Formula  Symmetry  Theory  Result
monoclinic Mo2S7SeV2  Pm, monoclinic  PBE+D3(BJ)  unit cell volume (12 atoms) 205.8 Å³
H5IO3  P21  r2SCAN+D4  unit cell volume 207.5 Å³; number of formula units Z 2